DFT results

PET-OMat-S (machine-learned potential) gives Fe6Co4NiPd in C2/m a unit cell volume of 286.6 Å³ and a number of formula units Z of 2.
PET-MAD-S 1.6 (machine-learned potential) predicts that NbMoCN in P3m1 has a unit cell volume of 41.96 Å³ and a number of atoms in the cell of 4.